Within r2SCAN+rVV10, a 3R-CuCrO2(1-102)/cubic Si(100) stack is found to have a shortest nearest-neighbor distance across the interface of 1.68 Å and an interface dipole barrier of -0.93 eV.
a hexagonal MoC(10-10)/orthorhombic BaMgF4(010) stack was studied in r2SCAN+rVV10, where its shortest nearest-neighbor distance across the interface equals 2.90 Å and its interface dipole barrier equals 0.13 eV.
a body-centered cubic Nb(110)/monoclinic AlGa3N4(010) [wurtzite (11-20)] stack was studied in r2SCAN+rVV10, where its shortest nearest-neighbor distance across the interface equals 2.10 Å and its interface dipole barrier equals 0.62 eV.
Within r2SCAN+rVV10, a cubic TaN(100)/cubic SrTiO3(100) stack is found to have a shortest nearest-neighbor distance across the interface of 2.06 Å and an interface dipole barrier of -0.78 eV.
a tetragonal MoSi2(110)/scheelite-type SrZnF4(112) stack, lattice match 3 was studied in r2SCAN+rVV10, where its shortest nearest-neighbor distance across the interface equals 1.81 Å and its interface dipole barrier equals -0.239 eV.
a cubic VN(100)/tetragonal LaOF(001) stack was studied in r2SCAN+rVV10, where its shortest nearest-neighbor distance across the interface equals 2.08 Å and its interface dipole barrier equals -0.31 eV.
Within r2SCAN+rVV10, a cubic ZrRu(110)/cubic GeTe(100) stack is found to have a shortest nearest-neighbor distance across the interface of 2.40 Å and an interface dipole barrier of -0.04 eV.
a hexagonal V2AlC(0001)/tetragonal Ga2AsP(100) [zincblende (110)] stack was studied in r2SCAN+rVV10, where its shortest nearest-neighbor distance across the interface equals 2.29 Å and its interface dipole barrier equals 0.38 eV.